DFT results

Crystal & Symmetry & Theory & Remark & Result \\
\hline
GeSiC2 & P-4m2 & r2SCAN meta-GGA & - & net magnetic moment 0.00 μB per formula unit \\
GaGeO3 & P-31m & DFT (PBEsol) & - & net moment per formula unit 0.00 μB \\
Ti2SbTe & P-3m1 & r2SCAN meta-GGA & - & magnetic moment 0.00 μB/formula unit \\
Mg2Sn2AsP3 & C2 & r2SCAN+rVV10 & - & total magnetic moment 0.00 μB per formula unit \\
intermetallic WCo4Rh4 & Cm & HSE06 hybrid DFT & another spin order may be lower & M_tot 9.51 μB per formula unit \\
NaSn2As3O12 & R-3c & r2SCAN+rVV10 & - & total magnetic moment per formula unit 0.00 μB \\
C6H8Cl6Cu2N4 & P-1 & M11 & not the ground state & total magnetic moment per formula unit 2.00 μB \\
antifluorite K2O & Fm-3m & r2SCAN+rVV10 & - & magnetic moment 0.00 μB per formula unit \\
intermetallic Ti3In & Pm-3n & DFT (PBEsol) & - & total magnetic moment per formula unit 0.00 μB \\
lanthanum manganese silicide La2Mn3Si5 & P-1 & r2SCAN meta-GGA & - & total spin moment per formula unit 0.00 μB \\
rubidium copper iodide RbCu2I3 & Cmcm & r2SCAN+rVV10 & - & total spin moment 0.00 μB per formula unit \\
intermetallic CoAg3 & P-6m2 & DFT-LDA & another spin order may be lower & total magnetic moment per formula unit 1.71 μB \\
Ni2P & P-62m & BEEF-vdW & - & magnetic moment per formula unit 0.00 μB \\
NaBF4 & I-42m & r2SCAN meta-GGA & - & total magnetic moment 0.00 μB per formula unit \\
D022 Ga3Hf & I4/mmm & r2SCAN meta-GGA & - & M_tot 0.00 μB per formula unit \\
CsH3SSe & Cm & HSE06 hybrid DFT & - & total spin moment per formula unit 0.00 μB \\
radium chromium neptunium oxide Ra2CrNpO6 & Fm-3m & r2SCAN+U & - & total magnetic moment per formula unit 1.0 μB \\
chromium vanadium telluride CrV2Te4 & C2/m & r2SCAN meta-GGA & - & M_tot 8.00 μB per formula unit \\
Te2O5 & P21 & r2SCAN meta-GGA & - & net moment per formula unit 0.00 μB \\
MgZnAlNbO6 & R3 & DFT (PBEsol) & - & total spin moment 0.00 μB per formula unit \\
Sc3Ni2In4 & P-6 & BEEF-vdW & - & total magnetic moment 0.00 μB per formula unit \\
cesium platinum cadmium boride CsPt4CdB2 & I-42m & r2SCAN meta-GGA & - & magnetic moment per formula unit 0.00 μB \\
intermetallic CoZnGa & Pmmm & r2SCAN meta-GGA & - & magnetic moment 0.00 μB/formula unit \\
sodium vanadium fluoride NaVF3 & Imma & HSE06 hybrid DFT & other calculations of this phase find no net moment & total magnetic moment per formula unit 3.0 μB \\